With PBEsol, we obtain for ZrRuPtSi₂ (zirconium ruthenium platinum silicide) (space group I4̄m2) a softest optical mode frequency at q = 0 (negative if unstable) of 110.0 1/cm, a phonon-induced electrical resistivity parallel to the basal plane at 300 K of 26.30 μΩ cm, a phonon-limited resistivity along the c axis at 300 K of 13.07 μΩ cm, an EPC constant λ of 0.401 and a mean free path le of conduction electrons at 300 K of 7.067 nm.
Experimentally, SrCl2 (Fm-3m) has a thermal conductivity of 2.11 W/(m K) (ceramic, 300 K, hot-pressed, impure, corrected for 3 vol% TiO2 opacifier). With PBEsol, we obtain for fluorite-type SrCl₂ (space group Fm3̄m) a softest optical mode frequency at q = 0 (negative if unstable) of 141.6 1/cm, a Tr(κL)/3 at 300 K of 2.800 W/(m·K) and a directionally averaged lattice thermal conductivity at 300 K without isotope scattering of 2.822 W/(m·K).
With PBEsol, we obtain for ScAlN₂ (scandium aluminum nitride) (space group R3m) a softest optical mode frequency at q = 0 (negative if unstable) of 161.8 1/cm, an orientationally averaged electronic relative permittivity εr,∞ of 6.008, an isotropically averaged refractive index n(λ → ∞) of 2.451 and a double refraction (ne − no) of -0.055.
Calculations on intermetallic TiAl₂ (space group Fm3̄m) with PBEsol yield a softest optical mode frequency at q = 0 (negative if unstable) of 239.1 1/cm.
Calculations on cubic antiperovskite MgCNi₃ with MACE-MPA-0 (machine-learned potential) yield a softest optical mode frequency at q = 0 (negative if unstable) of 119.2 1/cm.
With PBE, we obtain for TaHfC₂ (tantalum hafnium carbide) (space group P4/mmm) a softest optical mode frequency at q = 0 (negative if unstable) of 155.4 1/cm.
With PBEsol, we obtain for Ruddlesden-Popper Ba2SnO4 (space group I4/mmm) (at 3 GPa) a softest optical mode frequency at q = 0 (negative if unstable) of 92.57 1/cm, a Tr(κL)/3 at 300 K of 5.459 W/(m·K), a κ_lat ⊥ c at 300 K of 5.771 W/(m·K), a phonon thermal conductivity along the c-axis at 300 K of 4.835 W/(m·K) and a directionally averaged lattice thermal conductivity at 300 K without isotope scattering of 5.486 W/(m·K).
With PBEsol, we obtain for Cu2O (space group Pn-3m) (at 10 GPa) a softest optical mode frequency at q = 0 (negative if unstable) of 53.52 1/cm and a double refraction (ne − no) of 0.000.